Computed values

According to r2SCAN with HSE06 band edges, Ca5Al2P6 (space group Pbam) has a p-type pinning energy E_pin(p) − E_VBM of -0.48 eV and a depth of the n-type pinning level below EC of -0.21 eV.
At the r2SCAN+rVV10 with HSE06 band edges level, Ga4GeSb2Te (space group I-42m, tetragonal) shows a p-type pinning energy E_pin(p) − E_VBM of -0.06 eV and a depth of the n-type pinning level below EC of 0.57 eV.
According to r2SCAN with HSE06 band edges, clinoenstatite (MgSiO3) (space group P21/c) (remark: only lower bounds) has a p-type pinning energy E_pin(p) − E_VBM of 0.94 eV and a depth of the n-type pinning level below EC of 0.93 eV.
According to r2SCAN with HSE06 band edges, SrMgSi (space group Pnma, orthorhombic) has a p-type pinning energy E_pin(p) − E_VBM of -0.76 eV and a depth of the n-type pinning level below EC of -0.62 eV.